Compound  Symmetry  System  Theory  Remark  Result
La2SiO5 (010)/Ru (0001) stack  -  -  r2SCAN+rVV10  this method missed its lab check  bulk static ε_zz of the film material (z along the film normal) 14.5; high-frequency relative permittivity ε_∞ of the film's bulk crystal along the interface normal 3.65
K2VCl3F  Immm  (010) surface, 9.8 Å film  PBEsol+DMFT  not the ground state  largest paramagnetic-state d-shell local moment at long times 2.967 Bohr magnetons; maximum instantaneous local moment of a d shell 3.020 Bohr magnetons
Sc2HfZn5  I4/mmm  -  r2SCAN meta-GGA  -  V_zz(Sc) -0.15 ×10²¹ V/m²; EFG asymmetry parameter η at the Sc site 0.00; absolute value of the nuclear quadrupole coupling constant of scandium 0.810 MHz; highest nuclear quadrupole resonance frequency of scandium 0.174 MHz; V_zz(Hf) -10.2 ×10²¹ V/m²; EFG asymmetry parameter η at the Hf site 0.00
Pd3Ni3Ge2Si2  Cm  -  PET-OMat-S (machine-learned potential)  -  bulk modulus B_0 132 GPa
LaLuAg2Cu2Zn6  Imm2  -  r2SCAN+D4  -  formation energy per atom -0.25 eV atom⁻¹
BaSr11Al4O16F4  P422  -  r2SCAN meta-GGA  signs depend on the cell's orientation  electronic EO coefficient r41^el 0.00 pm/V
Ag3PO4  I-42m  electron transport  HSE06 + SOC  -  S (900 K, doping 1e+18 cm⁻³) -526 μV/K; S (900 K, doping 1e+19 cm⁻³) -330 μV/K; S (900 K, doping 1e+20 cm⁻³) -149 μV/K
(O2)SnF5  C2  -  r2SCAN+rVV10  -  bulk modulus B_0 28 GPa
Ca3Al2Ge3  Cmcm  -  r2SCAN meta-GGA  -  Bader partial charge averaged over Ca sites 1.35 e; Bader partial charge averaged over Al sites 1.36 e; Bader partial charge averaged over Ge sites -2.26 e
Cs2KMoF6  Fm-3m  -  r2SCAN+U  -  300 K effective density of valence-band states N_V 3.6e+21 cm^-3; energy offset ΔE to the next same-spin valence band 0.00 eV
Ti5NbSb2  P-4m2  -  r2SCAN meta-GGA  -  plasma frequency 2.43 eV; RMS Fermi velocity 2.60 ×10⁵ m/s; interconnect figure of merit ρλ 23.1 ×10⁻¹⁶ Ω m²; smallest intraband plasma frequency 2.40 eV; maximum plasma frequency 2.44 eV; ρλ product along the best axis 22.2 ×10⁻¹⁶ Ω m²
RbFeS2  C2/c  absolute temperature 600 K  r2SCAN+rVV10  -  cutoff frequency for 50% of the phonon heat transport 55 1/cm; cutoff frequency for 90% of the phonon heat transport 205 1/cm
C2H7GdO8S  P-1  -  r2SCAN+rVV10  -  shear modulus 24.9 GPa; Young's modulus (Y) 64.5 GPa; Poisson's ratio 0.30; mass per unit volume 3.36 g/cm3; bulk modulus 51.7 GPa; universal anisotropy index A^U 1.2
BaGaCuS3  Cmcm  -  PET-MAD-S 1.6 (machine-learned potential)  without LO-TO splitting  highest-frequency Γ mode without LO–TO splitting 306 1/cm
BaPr2ZnS5  I4/mcm  -  r2SCAN meta-GGA  -  V_zz(Ba) -4.12 ×10²¹ V/m²; EFG asymmetry parameter η at the Ba site 0.00; absolute value of the nuclear quadrupole coupling constant of barium 23.5 MHz; highest nuclear quadrupole resonance frequency of barium 11.8 MHz; V_zz(Zn) -2.91 ×10²¹ V/m²; EFG asymmetry parameter η at the Zn site 0.00
Ru5Al4Si  P4/mmm  -  r2SCAN meta-GGA  -  DOS at E_F 0.66 per eV per atom
Ga2WN4  R-3  -  r2SCAN+rVV10  -  volume per atom 13.6 Å^3/atom
Sr2SiSb4  I-42d  -  r2SCAN meta-GGA  -  formation energy per atom -0.56 eV atom⁻¹
YAg6F12  R-3  -  r2SCAN meta-GGA  -  Bader partial charge averaged over Ag sites 1.06 e; Bader partial charge averaged over Y sites 2.39 e; Bader partial charge averaged over F sites -0.73 e
Rb3KLi2Bi2  P3m1  -  r2SCAN+rVV10  -  formation energy per atom -0.50 eV atom⁻¹
RbCaTiF6  Imma  -  r2SCAN+U  -  V_zz(Rb) -2.96 ×10²¹ V/m²; EFG asymmetry parameter η at the Rb site 0.05; absolute value of the nuclear quadrupole coupling constant of rubidium 9.56 MHz; highest nuclear quadrupole resonance frequency of rubidium 4.78 MHz; V_zz(Ca) -4.86 ×10²¹ V/m²; EFG asymmetry parameter η at the Ca site 0.75
LaBiIn2Te4  P2/m  -  r2SCAN+rVV10  -  ratio of bulk to shear moduli (K/G) 1.74; longitudinal elastic wave velocity (v_l) 2.92 km s⁻¹; v_t 1.67 km s⁻¹; average sound velocity 1.85 km s⁻¹; Debye temperature T_D 169 K; minimum lattice thermal conductivity 0.33 W/mK
MnNiAs  F-43m  double counting: fixed, kelvin: 600  r2SCAN+DMFT at 600 K with a fixed double counting  -  percentage of magnetic-ion-derived states at the poorer edge of the DMFT gap E_g, reported as 0 if E_g is zero or set by a wide band 0.00 %
monoclinic ZrO2  -  Mg_Zr-Ta_Zr associate  r2SCAN meta-GGA  -  metastable acceptor level (0/-) above E_v 0.20 eV